Calculated properties

rMS-RPBEl gives AlB2-type B2Y a unit cell volume of 36.62 Å³, a number of atoms in the cell of 3 and a volume per atom of 12.21 Å³. DFT-HSE06 predicts that Mg2CdHg2Te5 (magnesium cadmium mercury telluride) (space group C2, #5) has a unit cell volume of 693.8 Å³ and a number of atoms in the cell of 20. DFT (LDA) predicts that ZrAlC2 (space group P4/mmm) has a unit cell volume (4 atoms) of 44.82 Å³. DFT-r2SCAN gives C15 Fe2Lu a unit cell volume (Z = 8) of 375.4 Å³. r²SCAN+U+rVV10 predicts that CuVF6 (copper vanadium fluoride) (space group P21/c, #14) has a unit cell volume (Z = 2) of 187.4 Å³ and a volume per atom of 11.71 Å³. DFT-HSE06 predicts that IrCo2NiGa4 intermetallic (space group R-3m, #166) (remark: doubtful) has a unit cell volume (hexagonal axes, Z = 3) of 308.9 Å³. r²SCAN+rVV10 gives Fe10Na9S8Se12Zn (space group I-4, #82) a unit cell volume (80 atoms) of 1861 Å³ and a volume per atom of 23.26 Å³. DFT-PBEsol gives VMo intermetallic (space group Pm-3m, #221) a unit cell volume (2 atoms) of 27.91 Å³. DFT-r2SCAN predicts that MgAu2Ga (space group P63/mmc) has a unit cell volume of 144.4 Å³, a number of atoms in the cell of 8 and a volume per atom of 18.05 Å³. DFT-r2SCAN gives W2Mo (space group P-3m1) a unit cell volume (Z = 1) of 47.46 Å³. GFN1-xTB (tight binding) predicts that zinc-blende InP (space group F-43m) has a unit cell volume (Z = 4) of 213.3 Å³. DFT-HSE06 predicts that AuAlS2 (gold aluminum sulfide) (space group I4/mcm, #140) has a unit cell volume of 313.9 Å³ and a number of formula units Z of 4. DFT-PBEsol predicts that PdGaSn (space group F-43m) has a unit cell volume (Z = 4) of 236.0 Å³. DFT-r2SCAN gives NaCl-type GaTe a unit cell volume of 201.3 Å³ and a number of atoms in the cell of 8. PET-OMAD-S (machine-learned potential) gives Na2SnZrS4 (sodium tin zirconium sulfide) (space group P2/m, #10) a unit cell volume (8 atoms) of 171.9 Å³. MACE-MPA-0 (machine-learned potential) predicts that ZrTaCN (space group P4/mmm) has a unit cell volume of 47.10 Å³ and a number of atoms in the cell of 4. r²SCAN+U+rVV10 predicts that Tl2FeCl4 (thallium iron chloride) (space group P21, #4) has a unit cell volume of 396.2 Å³, a number of formula units Z of 2 and a volume per atom of 28.30 Å³. PET-OMAD-S (machine-learned potential) gives AlB2SbSc6 (space group P4/mmm, #123) a unit cell volume of 193.2 Å³ and a number of atoms in the cell of 10. r²SCAN+rVV10 gives ScPt3Ga3 (space group R-3) a unit cell volume (hexagonal axes) of 687.0 Å³ and a number of formula units Z of 6. DFT-r2SCAN gives Na3O12RbTa2W2 (space group R-3m, #166) a unit cell volume (hexagonal axes) of 729.6 Å³ and a number of atoms in the cell of 60. r²SCAN+rVV10 gives ReIr2 intermetallic (space group P63/mmc, #194) a unit cell volume (6 atoms) of 85.56 Å³. DFT-r2SCAN gives AgCu2SbO4 (space group I-42m) (remark: doubtful: it relaxed to a cell whose proportions differ from the given one's by over 8%) a unit cell volume (16 atoms) of 216.0 Å³. PBE+D3(BJ) gives Mo2S7SeTi2 (space group P3m1, #156) a unit cell volume of 216.8 Å³ and a number of atoms in the cell of 12. r²SCAN+rVV10 predicts that Br2CaO6 (space group P-3, #147) has a unit cell volume (Z = 1) of 139.3 Å³.